Computed values

quaternary Heusler CrFeCoGe | PET-OMat-S (machine-learned potential) | volume of the unit cell 186.0 Å³ | number of formula units Z 4
Sc2Si3 in Fdd2 | DFT-r2SCAN | volume of the unit cell 660.0 Å³ | number of formula units Z 8 | volume per atom 16.50 Å³
CsGdZnTe<sub>3</sub> in Cmcm | HSE06+D3 | volume of the unit cell (24 atoms) 817.7 Å³ | volume per atom 34.07 Å³
2H-AlP | DFT-PBE | volume of the unit cell (4 atoms) 83.71 Å³